Calculated properties

When a configurationally random alloy of MnxGa1−xPd2 (x = 0.75) [Pnma] is calculated with r2SCAN meta-GGA, the average sphere-integrated spin moment magnitude per Mn atom is 4.13 μB.